## xenotime-type holmium arsenate, Ce substituting for Ho (Ce$_\text{Ho}$)
DFT-HSE06 results
remark: 4f levels left out
transition level above valence band (+1/0): 2.69 eV
transition level below conduction band (+1/0): 3.38 eV
transition level above valence band (0/-2): 5.54 eV
transition level below conduction band (0/-2): 0.54 eV

## CsMgAsCl$_6$ (P312, trigonal)
r2SCAN+rVV10 results
nearest neighbours (As–Cl): 2.50 Å
nearest neighbours (Mg–Cl): 2.50 Å
nearest neighbours (Cs–Cl): 3.42 Å

## AmSe$_2$Br$_2$ (C2/m, monoclinic)
DFT-HSE06 results
calculated band gap: 0.0 eV

## Mg$_7$Sn (I4/mmm, tetragonal)
DFT-r2SCAN results
permittivity at 633 nm (ε1): -29
permittivity at 633 nm (ε2): 18

## Cs$_2$CaThTe$_4$ (P2/m, monoclinic), absolute temperature 300 K
r2SCAN+rVV10 results
median free path (heat carriers): 18 nm
median speed (heat carriers): 1.4 km/s
median lifetime (heat carriers): 12 ps

## ordered Mg$_{0.75}$Zn$_{0.25}$Zr$_3$ (P4/mmm, tetragonal)
DFT-r2SCAN results
bulk modulus: 83 GPa

## triphosphorus pentanitride (P2$_1$/c, monoclinic)
DFT-HSE06 results
calculated least direct gap: 4.85 eV

## Cu$_2$Zn$_3$SiS$_6$ (P31m, trigonal), (10-10) facet, slab: large
the study of adsorption in HSE06+D4 (starting from r2SCAN's structures) results
adsorption energy of CO by HSE06+D4: -0.61 eV